First-principles data

According to r2SCAN with spin–orbit coupling, rhombohedral CoRh2Pd [R3m, No. 160] has an orbital moment of Co for c-axis magnetisation of 0.093 μB.
At the MACE-MPA-0 (machine-learned potential) level, tetragonal ordered ZnGe0.5Si0.5As2 [I-42m, No. 121] shows an enthalpy of formation of -0.16 eV per atom.
According to PBEsol+DMFT, trigonal ScTiN [P3m1, No. 156] has a largest long-lived d-shell local moment in the paramagnetic state of 0.106 μB, a largest instantaneous d-electron local moment of 1.505 μB and a ratio of the quasiparticle effective mass to the band mass of 1.103.
According to r2SCAN+U shifted to the HSE06 gap, monoclinic Mn6OF11 [C2, No. 5] has a RI (long-wavelength limit) of 1.75, an optical permittivity ε_opt of 3.07, a Δn(λ → ∞) of 0.318, a birefringence at a wavelength of 589 nm of 2.101 and a direct-transition absorption onset at α = 1 × 10⁴ cm⁻¹ of 1.42 eV.
At the PBEsol level, a matlockite-type gadolinium oxychloride(100) slab (3.9-Å-thick slab) shows a surface electron affinity χ of 3.72 eV.
According to r²SCAN, monoclinic KCu(HSeO3)2Cl [P2/c, No. 13] has an average volume per atom of 14.6 Å³/atom.
At the r²SCAN level, Hf2Pt9In [P4/mmm] shows an average volume per atom of 16.1 Å³/atom.
According to r²SCAN, rhombohedral K2Cd(TeO3)2 [R-3m, No. 166] has an average Bader charge of K of 0.88 e, an average Bader charge of Cd of 1.34 e, an average Bader charge of Te of 2.17 e and an average Bader charge of O of -1.24 e.
At the r²SCAN level, tetragonal CrMnNi14 [P4/mmm, No. 123] shows an average Bader charge of Cr of 0.81 e, an average Bader charge of Mn of 0.70 e and an average Bader charge of Ni of -0.11 e.
At the r2SCAN+U with spin–orbit coupling level, electrons in BaNiF6 [R-3m] shows a 300 K Seebeck coefficient when doped to 1e+18 carriers per cubic centimeter of -818 μV K⁻¹, a 300 K Seebeck coefficient when doped to 1e+19 carriers per cubic centimeter of -619 μV K⁻¹, a 300 K Seebeck coefficient when doped to 1e+20 carriers per cubic centimeter of -421 μV K⁻¹ and a 300 K Seebeck coefficient when doped to 1e+21 carriers per cubic centimeter of -227 μV K⁻¹.
According to r²SCAN, tetragonal Ta4NiGe [P4/mcc, No. 124] has an absorption cross section per unit volume of a small sphere in water from 400 to 700 nm of 11 μm²/μm³ and an absorption cross section per unit volume of a small sphere in water from 700 to 1350 nm of 3.9 μm²/μm³.
According to r2SCAN+rVV10 shifted to the HSE06 gap, monoclinic FrAgAu2S2 [C2/m, No. 12] has a computed onset energy in excess of the band gap E_g of 0.29 eV, a direct-transition absorption onset at α = 10 × 10⁴ cm⁻¹ of 3.32 eV, a linear absorption coefficient (direct transitions, 589 nm) of 0.00 per μm and a η_max of an ideal 0.5 μm thick solar cell (direct transitions only) of 8.8 %.
At the r²SCAN level, tetragonal AgNi3Al4 [P4/mmm, No. 123] shows a mean density of states in a window of roughly ±0.2 eV centred on E_F of 0.323 states/eV per atom, a Voigt–Reuss–Hill shear modulus of 68.76 GPa, a Young's modulus (Voigt–Reuss–Hill average) of 180.1 GPa, an elastic stiffness c11 of 201.4 GPa, an elastic stiffness c12 of 134.6 GPa and an elastic stiffness c13 of 136.0 GPa.
According to r²SCAN, orthorhombic Sc6Co2Si [Immm, No. 71] has a bulk resistivity times mean free path along the axis where the product is largest of 83.0 ×10⁻¹⁶ Ω m².
At the r2SCAN+rVV10 level, orthorhombic Ta2Sb2S7 [Imm2, No. 44] (at a temperature of 300 K) shows a phonon thermal conductivity (κ_ph) of 3.2 W/(m K), a lattice thermal conductivity κ_l in the absence of isotopic disorder of 3.2 W/(m K), a phonon thermal conductivity κ_ph in grains of size 100 nm of 1.9 W/(m K), a phonon thermal diffusivity D_ph of 2.2 mm²/s, a heat capacity at constant volume (C_v) of 1.46 MJ/(m³ K) and a mode-heat-capacity-weighted average anharmonic linewidth as a percentage of frequency of 1.9.
According to r²SCAN, cubic ScMgPdSn [F-43m, No. 216] (remark: metallic, and in good metals electrons carry most of the heat) has a B/G ratio of 5.47, a longitudinal wave velocity of 4.09 km/s, a shear-wave speed c_s of 1.57 km/s, a mean sound velocity v_m of 1.78 km/s, a Debye temperature of 197 K and a κ_min of 0.56 W/(m K).
According to r²SCAN, hexagonal LaFe6Si6 [P6/mmm, No. 191] has a mean interband ε″ (800–2500 nm) of 36.
At the GW (G0W0 from r2SCAN) level, orthorhombic CdBeSe2 [Pmc21, No. 26] shows a computed electronic band gap of 2.89 eV.
According to r2SCAN+rVV10, triclinic C6H12CaO14P2 [P-1, No. 2] has an elastic constant C44 of 12.0 GPa, an elastic constant C55 of 26.8 GPa, an elastic constant C66 of 14.2 GPa, an elastic constant C14 of -1.9 GPa, an elastic constant C15 of -10.1 GPa and an elastic constant C16 of -0.2 GPa.
According to r²SCAN, orthorhombic Sc7Ag2Te2 [Imm2, No. 44] has an elastic constant C44 of 31.7 GPa, an elastic constant C55 of 38.3 GPa and an elastic constant C66 of 53.1 GPa.
According to r²SCAN, spinel ZnCr2Se4 (at a temperature of 600 K) has a frequency below which phonons contribute 50% of κ_L in 100 nm grains of 61 cm-1 and a frequency below which phonons contribute 90% of κ_L in 100 nm grains of 136 cm-1.
According to r²SCAN, orthorhombic Ca3AlAs3 [Pnma, No. 62] has an enthalpy of formation of -1.27 eV per atom.
At the r²SCAN level, PrSF [P4/nmm] shows a √⟨u²⟩ per Cartesian component for Pr at 0 K of 0.033 Å, a √⟨u²⟩ per Cartesian component for S at 0 K of 0.049 Å and a √⟨u²⟩ per Cartesian component for F at 0 K of 0.060 Å.
At the r2SCAN+rVV10 level, rhombohedral Ca6P3N [R-3, No. 148] shows a F_vib(50 K) of 39 meV atom⁻¹, a F_vib(100 K) of 37 meV atom⁻¹, a F_vib(200 K) of 22 meV atom⁻¹, a F_vib(298 K) of -2 meV atom⁻¹, a F_vib(600 K) of -119 meV atom⁻¹ and a F_vib(1000 K) of -332 meV atom⁻¹.